Computed values

Task: estimate the r²SCAN+rVV10 result for cubic LaP(100) deposited on half-Heusler LiAlGe(100).
Answer: work of separation 1.48 J/m², shortest distance across 2.34 Å and interface dipole -0.98 eV

Task: estimate the r²SCAN+rVV10 result for cubic LaH2(110) deposited on cubic MgAl2O4(110) (remark: this method failed a lab check: work of separation).
Answer: work of separation 1.31 J/m²

Task: estimate the r²SCAN+rVV10 result for tetragonal LaCuOS(001) deposited on tetragonal BaZrN2(001), coincidence cell 2.
Answer: work of separation 1.65 J/m², shortest distance across 1.76 Å and interface dipole 2.71 eV

Task: estimate the r²SCAN+rVV10 result for R-3m BaTiF6(10-10) on P42/nmc ZrO2(001).
Answer: work of separation 1.02 J/m², shortest distance across 1.84 Å and interface dipole -0.89 eV

Q: What does r²SCAN+rVV10 give for cubic Li2Te(110) deposited on cubic CdTe(110)?
A: The work of separation is 0.741 J/m², the shortest distance across is 2.78 Å and the interface dipole is -0.525 eV.

Task: estimate the r²SCAN+rVV10 result for cubic Co2MnGa(100) deposited on tetragonal Ba2ZnN2(001) (remark: this method failed a lab check: work of separation).
Answer: work of separation 0.904 J/m²

Task: estimate the r²SCAN+rVV10 result for cubic V3Sb(100) deposited on cubic NbO(100).
Answer: work of separation 3.90 J/m², shortest distance across 2.00 Å and contact potential 0.38 eV

Q: What does r²SCAN+rVV10 give for rock-salt MgO(100) deposited on cubic antiperovskite Ca3PN(100)?
A: The work of separation is 0.665 J/m², the shortest distance across is 2.12 Å and the interface dipole is -0.318 eV.

Q: What does r²SCAN+rVV10 give for δ-Ni2Si(100) deposited on rhombohedral Al4C3(0001) (remark: this method failed a lab check: work of separation)?
A: The work of separation is 2.32 J/m².

Task: estimate the r²SCAN+rVV10 result for cubic SrHg(100) deposited on cubic NaCl(100), coincidence cell 2 (remark: this method failed a lab check: work of separation).
Answer: work of separation 0.269 J/m²

Task: estimate the r²SCAN+rVV10 result for Cu(111) in contact with BaF2(111) (remark: this method failed a lab check: a work of adhesion's change between two substrates).
Answer: work of separation 0.47 J/m², work of adhesion (at most twice the metal's surface energy) 0.47 J/m² and contact angle 138 degrees

Task: estimate the r²SCAN+rVV10 result for Al3Sc(111) in contact with C54-structured TiSi2(001).
Answer: work of separation 2.91 J/m², work of adhesion (at most twice the metal's surface energy) 2.91 J/m², contact angle 20 degrees and spacing 2.17 Å